At the r2SCAN level, MnFe₂Ga₃ intermetallic (space group Cmmm) shows a cell volume V of 158.9 Å³ and a number of formula units Z of 2. At the PBEsol level, Ca₄Pd₄ZnAg intermetallic (space group C2/m) shows a cell volume of 418.9 Å³ and a number of atoms in the cell of 20. According to r2SCAN, cerium disulfide (space group P4/nmm) has a unit-cell volume (Z = 2) of 127.8 Å³ and a volume per atom of 21.31 Å³. At the r2SCAN+rVV10 level, the rubidium sodium lead selenide RbNaPbSe₂ (space group C2/m) shows a volume of the conventional unit cell (20 atoms) of 716.0 Å³ and a volume per atom of 35.80 Å³. According to EAM (force field), CoPdPt (space group Imm2) has a unit cell volume (Z = 2) of 81.26 Å³ and a volume per atom of 13.54 Å³. At the PBE level, 21R-silicon carbide shows a unit cell volume (hexagonal axes) of 440.9 Å³, a number of formula units Z of 21 and a volume per atom of 10.50 Å³. According to PBEsol, the chromium platinum telluride CrPtTe₄ (space group P-3m1) has a unit cell volume of 146.8 Å³ and a number of formula units Z of 1. According to r2SCAN, Cu₄GeMg₂Se₈Si (space group Amm2) has a cell volume of 712.2 Å³, a number of atoms in the cell of 32 and a volume per atom of 22.26 Å³.